Calculated properties

crystal & symmetry & theory & result \\
\hline
monoclinic UAg$_{2}$Rb$_{2}$Se$_{4}$ & C2/m & r2SCAN+rVV10 & nearest neighbours (Ag–Se) 2.63 Å; nearest neighbours (U–Se) 2.85 Å; nearest neighbours (Rb–Se) 3.45 Å \\
hexagonal TaY$_{2}$B$_{6}$ & P6/mmm & r2SCAN & bulk modulus 201 GPa \\